Q: What does r2SCAN+rVV10 give for C$_5$H$_9$O$_2$N in P2$_1$/c?
A: The net moment is 0.00 μB/formula unit.

Task: estimate the DFT (r2SCAN) result for CrSc$_3$Mg$_2$S$_8$ in R$\bar{3}$m.
Answer: total spin moment per formula unit 0.00 μB

Q: What does DFT (r2SCAN) give for NiCo$_2$Fe$_3$ in P2/m (remark: doubtful: it relaxed to a cell whose proportions differ from the given one's by over 8%; another spin order may be lower)?
A: The total magnetic moment is 13.38 μB per formula unit.

Q: What does DFT (r2SCAN) give for PtAg$_2$Cl$_6$ in P$\bar{3}$1m?
A: The total magnetic moment per formula unit is 0.00 μB.

Q: What does DFT (r2SCAN) give for Sr$_4$Ra in I4/m?
A: The net moment per formula unit is 0.00 μB.

Q: What does DFT (r2SCAN) give for MgTaN2 in R-3m?
A: The magnetic moment per formula unit is 0.00 μB.

Q: What does DFT-PBEsol give for GaMg$_3$O in Pm$\bar{3}$m?
A: The total spin moment per formula unit is 0.00 μB.

Task: estimate the DFT (r2SCAN) result for AgNiHf in I4mm.
Answer: net magnetisation per formula unit 0.00 μ_B

Q: What does r2SCAN+rVV10 give for Zn$_3$Mg$_2$As$_2$Te$_2$ in P$\bar{4}$2$_1$m?
A: The magnetic moment is 0.00 μB/formula unit.

Q: What does r2SCAN+rVV10 give for CsSb2O3Br in R3m?
A: The net moment is 0.00 μB/formula unit.

Q: What does hybrid DFT (HSE06) give for Mo$_2$CuZnO$_8$ in P$\bar{1}$ (remark: another spin order may be lower)?
A: The net moment per formula unit is 1.00 μB.

Q: What does DFT (r2SCAN) give for Al$_3$ZnTa$_2$ in P6$_3$/mmc?
A: The total magnetic moment is 0.00 μB per formula unit.

Q: What does r2SCAN+rVV10 give for SnBa$_2$SbO$_6$ in I4/mmm?
A: The magnetic moment per formula unit is 0.00 μB.

Task: estimate the r2SCAN+U result for MnBaO$_2$ in R$\bar{3}$m.
Answer: magnetic moment 0.00 μB/formula unit

Q: What does r2SCAN+rVV10 give for Zn$_2$CdMgSe$_4$ in I$\bar{4}$?
A: The total magnetic moment is 0.00 μB/formula unit.

Task: estimate the DFT (r2SCAN) result for CuNi$_3$ in I4/mmm.
Answer: net moment 1.93 μB/formula unit